First-principles data

cubic Mg3CdSe4 (No. 215) by DFT-HSE06 → magnetic moment 0.00 μB/atom
monoclinic Li2Cr(AsO4)(CO3) (No. 11) by r2SCAN+U → magnetic moment 0.00 μB/atom
tetragonal CoPdSn4 (No. 123) by DFT-r2SCAN (remark: the magnetic order is undecided) → magnetic moment 0.00 μB/atom
cubic Rh (No. 229) by r2SCAN-L → magnetic moment 0.60 μB/atom
monoclinic Ba2Zn2(PO4)2(TeO3) (No. 14) by DFT-r2SCAN → magnetic moment 0.00 μB/atom
monoclinic H4MnO2Cl2 (No. 12) by DFT-HSE06 (remark: not the ground state) → magnetic moment 0.56 μB/atom
Co2B (Fddd) by DFT-r2SCAN → magnetic moment 0.92 μB/atom [measured: Co2B (I4/mcm): saturation moment per atom 0.507 μB (printed per 3d atom)]
orthorhombic ScSbTe3 (No. 62) by HSE06+D3 → magnetic moment 0.00 μB/atom